Calculated properties

| Compound | Space group | Method | Remark | Result |
|---|---|---|---|---|
| CeAuSn | P63mc | r2SCAN meta-GGA | - | net magnetic moment 0.00 μB/formula unit |
| Na3Li3Lu4O9 | Cm | HSE06 hybrid DFT | - | total magnetic moment per formula unit 0.00 μB |
| MnS2 | P-3m1 | r2SCAN+rVV10 | other calculations of this phase find no net moment | total magnetic moment 3.0 μB/formula unit |
| B2F7Na | No. 7 | r2SCAN meta-GGA | - | net moment per formula unit 0.00 μB |
| Pt3Ti5 | No. 193 | r2SCAN meta-GGA | - | net moment 0.00 μB per formula unit |
| GdLiSi2 | No. 62 | r2SCAN meta-GGA | - | total magnetic moment 7.3 μB per formula unit |
| C34H28Cl4Cu2N2O8 | No. 2 | r2SCAN+rVV10 | - | magnetic moment 0.00 μB per formula unit |
| AlBaF6K | No. 216 | r2SCAN meta-GGA | - | net magnetic moment 0.00 μB per formula unit |
| B2GeTa5 | No. 140 | GGA-PBE | - | total magnetic moment 0.00 μB per formula unit |
| Li7N8W4 | No. 166 | r2SCAN meta-GGA | - | magnetic moment 0.00 μB/formula unit |
| thallium(III) phosphate | No. 82 | r2SCAN+rVV10 | - | net magnetic moment per formula unit 0.00 μB |
| Cd2Sc | No. 63 | r2SCAN meta-GGA | the magnetic order is undecided | total magnetic moment per formula unit 0.00 μB |
| SSb3Te2 | No. 164 | r2SCAN+rVV10 | - | magnetic moment 0.00 μB/formula unit |
| FeGaGe2 | P-3m1 | r2SCAN meta-GGA | - | total spin moment 0.00 μB/formula unit |
| Co4Fe5Pd | No. 83 | GGA-PBEsol | another spin order may be lower | net moment per formula unit 21.27 μB |
| CrGa2ScSe6 | No. 166 | r2SCAN+rVV10 | - | net moment 2.65 μB per formula unit |